According to MACE-MPA-0 (machine-learned potential), TaInY₂O₇ (Ama2) has a unit cell volume of 589.7 Å³, a number of atoms in the cell of 44 and a volume per atom of 13.40 Å³.
At the PET-OMAD-S (machine-learned potential) level, Ag₂PdSe (Cmcm) shows a unit cell volume of 281.9 Å³ and a number of formula units Z of 4.
At the rVV10 level, PbCdAsSb (Cc) shows a unit cell volume of 561.3 Å³ and a number of atoms in the cell of 16.
At the HSE level, YCsTe₃O₈ (R3̄) shows a unit cell volume (hexagonal axes) of 1362 Å³ and a number of atoms in the cell of 78.